Simulation summary

Sc₃InO in Imma | r2SCAN meta-GGA | mean Bader effective charge Q_B of Sc: 1.15 e | mean Bader effective charge Q_B of In: -1.87 e | mean Bader effective charge Q_B of O: -1.59 e
Ba₂InSbO in P2₁/m | r2SCAN+rVV10 | root-mean-square displacement of Ba along one axis at 298 K: 0.113 angstrom | root-mean-square displacement of In along one axis at 298 K: 0.112 angstrom | root-mean-square displacement of Sb along one axis at 298 K: 0.111 angstrom | root-mean-square displacement of O along one axis at 298 K: 0.116 angstrom
ordered Cd₀.₂₅Zn₀.₅Hg₀.₂₅Se₀.₇₅Te₀.₂₅ in Cm, Cm-type order, 50% pairs of dissimilar atoms | SCAN0 (remark: doubtful: it includes the strain energy of another functional's geometry) | energy per atom referenced to the Cm-ordered phase with 67% unlike pairs: 6.725 meV per atom
Tl₃WO₃F₃ in R3 | r2SCAN meta-GGA | m_h* (ab plane): 3.0 m₀ | hole effective mass along [001]: 2.9 m₀
SnPt₂S₂Se₄ in P3m1 | DFT-LDA | calculated E_LUMO − E_HOMO: 0.000 eV
FrEu2Cr2F11 in I4/mmm | HSE06 hybrid DFT | calculated electronic band gap: 1.77 eV
MgSiAsP in I2₁2₁2₁ | strained cells' stresses (r2SCAN) | P-wave modulus M as provided to AMSET: 118 GPa
Hf3Zr4GeO16 in P1 | HSE06 hybrid DFT | formation energy per atom: -3.34 eV atom⁻¹